Calculations on PrAuIn (P-62m) with DFT (r2SCAN) yield a bulk resistivity at room temperature of 49 uOhm cm.

Calculations on SrAu2Al2 (P4/nmm) with DFT (r2SCAN) yield a bulk resistivity at room temperature of 24 uOhm cm.

Calculations on V4WRu (P4/mmm) with DFT-PBEsol yield a bulk resistivity at room temperature of 7 uOhm cm.

With DFT-PBEsol, we obtain for TaTiSi (I4/mmm) a bulk resistivity at room temperature of 20 uOhm cm.

With DFT (r2SCAN), we obtain for L12 ZrRh3 (Pm-3m) a bulk resistivity at room temperature of 12 uOhm cm.

Calculations on La2Rh (Pnma) with DFT (r2SCAN) yield a bulk resistivity at room temperature of 108 uOhm cm.

Calculations on Y2HfN3 (P-3m1) with DFT (r2SCAN) yield a bulk resistivity at room temperature of 15 uOhm cm.

Calculations on MgPtTe (F-43m) with DFT (r2SCAN) yield a bulk resistivity at room temperature of 44 uOhm cm.